DFT results

Task: estimate the r²SCAN result for Mg3InAl in Pnma.
Answer: electrons per atom (filled shells, In 5s) 1.6, band centre from the Fermi level (filled shells, In 5s) -5.65 eV, electrons per atom (filled shells, In 5p) 3.2, band centre from the Fermi level (filled shells, In 5p) -2.78 eV, electrons per atom (filled shells, Al 3p) 2.8 and band centre from the Fermi level (filled shells, Al 3p) -3.11 eV

Task: estimate the r²SCAN+U result for SrCaCo(PO4)2 in P-1, triclinic.
Answer: electrons per atom (filled shells, Co 3d) 7.2, band centre from the valence band top (filled shells, Co 3d) -2.41 eV, electrons per atom (filled shells, P 3p) 1.0, band centre from the valence band top (filled shells, P 3p) -5.37 eV, electrons per atom (filled shells, O 2p) 5.1 and band centre from the valence band top (filled shells, O 2p) -3.11 eV

Task: estimate the r²SCAN+U+rVV10 result for TiVI6 in P-31m.
Answer: electrons per atom (filled shells, Ti 3d) 2.6, band centre from the valence band top (filled shells, Ti 3d) -2.54 eV, electrons per atom (filled shells, V 3d) 3.7, band centre from the valence band top (filled shells, V 3d) -0.99 eV, electrons per atom (filled shells, I 5p) 5.3 and band centre from the valence band top (filled shells, I 5p) -2.16 eV

Q: What does r²SCAN give for Ca4NiAu in C2/c, monoclinic?
A: The electrons per atom (filled shells, Ni 3d) is 9.2, the band centre from the Fermi level (filled shells, Ni 3d) is -1.52 eV, the electrons per atom (filled shells, Au 5d) is 9.9 and the band centre from the Fermi level (filled shells, Au 5d) is -4.86 eV.

Task: estimate the r²SCAN result for TiNb4Mo in P-3m1, trigonal.
Answer: electrons per atom (filled shells, Ti 3d) 2.7, band centre from the Fermi level (filled shells, Ti 3d) -1.30 eV, electrons per atom (filled shells, Nb 4d) 4.3, band centre from the Fermi level (filled shells, Nb 4d) -1.74 eV, electrons per atom (filled shells, Mo 4d) 5.3 and band centre from the Fermi level (filled shells, Mo 4d) -1.77 eV

Task: estimate the r²SCAN result for Hf2NiCu3In2 in P3m1, trigonal.
Answer: electrons per atom (filled shells, In 5s) 1.2, band centre from the Fermi level (filled shells, In 5s) -6.58 eV, electrons per atom (filled shells, In 5p) 2.7 and band centre from the Fermi level (filled shells, In 5p) -3.16 eV

Q: What does r²SCAN give for TiNbMn2 in Fm-3m, cubic?
A: The electrons per atom (filled shells, Ti 3d) is 2.9, the band centre from the Fermi level (filled shells, Ti 3d) is -1.80 eV, the electrons per atom (filled shells, Nb 4d) is 4.4, the band centre from the Fermi level (filled shells, Nb 4d) is -2.44 eV, the electrons per atom (filled shells, Mn 3d) is 6.0 and the band centre from the Fermi level (filled shells, Mn 3d) is -1.59 eV.

Task: estimate the r²SCAN result for Mg4NiPt5 in P4/mmm, tetragonal.
Answer: electrons per atom (filled shells, Ni 3d) 8.7, band centre from the Fermi level (filled shells, Ni 3d) -2.12 eV, electrons per atom (filled shells, Pt 5d) 9.3 and band centre from the Fermi level (filled shells, Pt 5d) -3.31 eV

Q: What does r²SCAN give for Ba3Sr2Ca2 in C2/m, monoclinic?
A: The electrons per atom (filled shells, Ba 5p) is 6.0 and the band centre from the Fermi level (filled shells, Ba 5p) is -14.59 eV.

Q: What does r²SCAN give for Ta2Mn3Co in R-3m, rhombohedral?
A: The electrons per atom (filled shells, Ta 5d) is 4.1, the band centre from the Fermi level (filled shells, Ta 5d) is -2.55 eV, the electrons per atom (filled shells, Mn 3d) is 5.8, the band centre from the Fermi level (filled shells, Mn 3d) is -2.32 eV, the electrons per atom (filled shells, Co 3d) is 7.8 and the band centre from the Fermi level (filled shells, Co 3d) is -2.62 eV.

Q: What does r²SCAN give for La3Au2Zn3 in Cmcm, orthorhombic?
A: The electrons per atom (filled shells, Zn 3d) is 9.9 and the band centre from the Fermi level (filled shells, Zn 3d) is -7.40 eV.

Task: estimate the r²SCAN+rVV10 result for BaCuTe2Se4 in I-42m, tetragonal.
Answer: electrons per atom (filled shells, Te 5p) 3.8, band centre from the Fermi level (filled shells, Te 5p) -3.36 eV, electrons per atom (filled shells, Se 4p) 4.7 and band centre from the Fermi level (filled shells, Se 4p) -2.99 eV